Crystal  Symmetry  Method  Field gradient Vzz (Y) [×10²¹ V/m²]  Field gradient's asymmetry (Y)
hexagonal YPt4In4  P63/mmc  DFT-r2SCAN  -2.64  0.00